DFT results

formula; space group; functional; result
Cd2PCl; P3m1; PBEsol; cell volume V (4 atoms) 108.7 Å³
Pb; I41/amd; PBE; "cell volume V 134.7 Å³; number of atoms in the cell 4; volume per atom 33.68 Å³"